Simulation summary

When ZrO2 (space group P4_2/nmc) is calculated with SevenNet-l3i5 (machine-learned potential), the unit cell volume is 70.47 Å³ and the number of atoms in the cell is 6.

When SnTiC2 (space group R-3m) is calculated with SevenNet-l3i5 (machine-learned potential), the cell volume V (hexagonal axes) is 140.9 Å³ and the number of formula units Z is 3.

We ran hybrid DFT (HSE06) on LaAg3Si (space group I4mm) and found that its cell volume (Z = 2) is 215.4 Å³ and its volume per atom is 21.54 Å³.

When ScGa2AlO6 (space group C2/c) is calculated with hybrid DFT (HSE06), the conventional cell volume (Z = 4) is 429.8 Å³.

When Al2Ga3NP4 (space group C2) is calculated with GFN1-xTB (tight binding), the cell volume V (Z = 2) is 397.2 Å³ and the volume per atom is 19.86 Å³.

When zinc-blende GeC (space group F-43m) is calculated with MACE-MPA-0+D3(BJ) (machine-learned potential), the cell volume V (Z = 4) is 96.96 Å³ and the volume per atom is 12.12 Å³.

When NaIO3 (space group Pnma) is calculated with DFT (PBE), the unit cell volume is 318.8 Å³ and the number of formula units Z is 4.

When SrAl2SiO3N2 (space group P2_12_12_1) is calculated with r2SCANh, the volume of the conventional unit cell is 447.5 Å³ and the number of formula units Z is 4.

When Ti4CoNiP2 (space group Pm) is calculated with DFT (r2SCAN), the unit cell volume (8 atoms) is 110.6 Å³.

We ran DFT (LDA) on TaGe2 (space group P6222) and found that its cell volume is 139.1 Å³ and its number of formula units Z is 3.

We ran DFT (r2SCAN) on Nb4C3Si (space group P6_3/mmc) and found that its cell volume (16 atoms) is 201.2 Å³.

We ran DFT (PBEsol) on CdAu5Ag2 (space group Immm) and found that its unit cell volume (16 atoms) is 274.0 Å³.

When Ba2Ni2Zn (space group R-3m) is calculated with DFT (r2SCAN), the cell volume V (hexagonal axes) is 433.9 Å³ and the number of formula units Z is 3.

We ran r2SCAN+D3(BJ)-ATM on HfSi2 (space group P6222) and found that its cell volume (9 atoms) is 142.5 Å³.

We ran DFT (PBEsol) on Hf3GaN2 (space group Immm) and found that its cell volume (Z = 2) is 168.3 Å³.

When TlCu6VO8 (space group Imm2) is calculated with PBE+U, the cell volume V (Z = 2) is 409.9 Å³.